The (11-20) surface of strontium zinc rhodium oxide Sr3ZnRhO6 [R-3c] (terminated by 2 Sr over 2 O) was studied in r2SCAN, where its mean of the two principal surface stresses (tension positive) equals 1.0 N/m. Within r²SCAN+rVV10 with HSE06 band edges, corundum-type Cr2O3 (0001) on top of cubic CdSe (111)A is found to have a valence band offset of the film with respect to the substrate of -0.995 eV and a conduction band offset of the film with respect to the substrate of 2.16 eV.